Au$_{6}$PtMg$_{5}$ (space group Immm) / r²SCAN / formation energy -0.55 eV/atom
Fe$_{17}$Mn$_{12}$ (space group I$\bar{4}$3m) / r²SCAN / field gradient Vzz (Mn) 3.28 ×10²¹ V/m² / field gradient's asymmetry (Mn) 0.32 / quadrupole coupling size (Mn) 26.2 MHz / highest NQR line (Mn) 7.71 MHz
InZn$_{3}$Sr$_{3}$ (space group Cmcm) / r²SCAN / resistivity times mean free path along worst axis 58.2 ×10⁻¹⁶ Ω m²
InNi$_{2}$Sc$_{2}$ (space group P4/mbm) / r²SCAN / plasma frequency 3.35 eV / rms Fermi velocity 3.85 ×10⁵ m/s / resistivity times mean free path 18.5 ×10⁻¹⁶ Ω m² / lowest plasma frequency 2.67 eV / highest plasma frequency 4.40 eV / resistivity times mean free path along best axis 12.0 ×10⁻¹⁶ Ω m²
orthorhombic silicon diarsenide (space group Pbam), 2D form, 1L / HISS / surface ionization energy 5.94 eV
AuBa$_{4}$AsO (space group Cmcm) / HSE06 / computed band gap 0.00 eV
AlY$_{4}$SiO$_{8}$N (space group P2$_{1}$/c) / r²SCAN / mean Bader charge (Y) 2.25 e / mean Bader charge (Al) 2.54 e / mean Bader charge (Si) 3.28 e / mean Bader charge (O) -1.57 e / mean Bader charge (N) -2.28 e
InBiSe$_{3}$ (space group R3m) / r2SCAN+rVV10 / formation energy -0.55 eV/atom